Cs2LaLiSb2 [P-4m2, #115]
functional: r2SCAN
magnetic moment: 0.00 μB per formula unit

Cu4GeO4 [P42/nmc, #137]
functional: r2SCAN+U
total spin moment: 0.00 μB/formula unit

tetragonal CeC2 [I4/mmm]
functional: PBEsol
net moment: 0.00 μB/formula unit

ThCo2C2 [I4/mmm]
functional: r2SCAN
magnetic moment: 0.00 μB/formula unit

MnPtNi2 [C2/m]
functional: PBEsol
remark: another spin order may be lower
total magnetic moment per formula unit: 4.60 μB

KLa2Te3 [P63/mmc, #194]
functional: PBEsol
magnetic moment: 0.00 μB per formula unit

Be6Er2O9 [C2, #5]
functional: PBE
remark: 4f moments left out
magnetic moment: 0.00 μB per formula unit

Tl4SrCl6 [R-3c]
functional: r2SCAN+rVV10
total magnetic moment: 0.00 μB per formula unit

Cr3In2O12 [R-3, #148]
functional: r2SCAN
net moment per formula unit: 0.00 μB

Cs2Hg3C22 [Cmcm]
functional: r2SCAN
magnetic moment per formula unit: 0.00 μB

FSbSrZn [R-3m, #166]
functional: r2SCAN
total magnetic moment: 0.00 μB per formula unit

FePtRuV [Pmmm, #47]
functional: OFR2
remark: doubtful
magnetic moment per formula unit: 2.03 μB

Ni7Pt5 [Pmmm, #47]
functional: PBEsol
M_tot per f.u.: 6.20 Bohr magnetons

FeLaZn2 [P4/mmm, #123]
functional: RPBE
remark: not the ground state
total magnetic moment: 2.09 μB per formula unit

BaO6Ru2Sr [Imm2, #44]
functional: rSCAN
remark: another spin order may be lower
net magnetisation: 4.01 μB per formula unit

AgZnPS4 [Pna21]
functional: HSE06
total spin moment: 0.00 μB per formula unit

Ta2Nb3O11Cl2 [Amm2]
functional: r2SCAN+D4
net moment per formula unit: 0.00 μB

Fe5O8 [C2/m, #12]
functional: r2SCAN+U
total spin moment: 4.00 μB per formula unit

NaSrTiRuO6 [I-4]
functional: r2SCAN
net moment: 0.00 μB/formula unit

KMnO2 [C2/m, #12]
functional: r2SCAN+rVV10
total spin moment: 0.00 μB per formula unit

CN4Ti4W [P3m1, #156]
functional: PBEsol
remark: another spin order may be lower
net magnetic moment: 0.98 μB/formula unit

Mn2TiGe [Fm-3m]
functional: r2SCAN+rVV10
magnetic moment: 4.7 μB/formula unit

O5VZn3 [P21, #4]
functional: r2SCAN+U
remark: the magnetic order is undecided
magnetic moment per formula unit: 0.00 μB

FePd3 [P4/mmm, #123]
functional: r2SCAN
remark: not the ground state
magnetic moment: 0.00 μB per formula unit

Mn2Sn2Y [I4/mmm, #139]
functional: r2SCAN+SOC
remark: not the ground state
net moment: 7.83 μB/formula unit

Al2C5Zr4 [P-3m1, #164]
functional: r2SCAN
magnetic moment per formula unit: 0.00 μB

BiHg2I2 [P-1]
functional: r2SCAN+rVV10
total spin moment per formula unit: 0.00 μB

La3NP2 [Pnma, #62]
functional: HSE06
total spin moment: 0.00 μB per formula unit

Cl3HgTl [Pnma, #62]
functional: r2SCAN+rVV10
magnetic moment: 0.00 μB/formula unit

Au2Nb3 [I4/mmm, #139]
functional: r2SCAN
M_tot per f.u.: 0.00 Bohr magnetons

CuMgNiCoSe4 [P3m1]
functional: r2SCAN+rVV10
magnetic moment per formula unit: 0.00 μB

CoCuF6Zn [C2/c, #15]
functional: r2SCAN+U
total spin moment: 0.00 μB/formula unit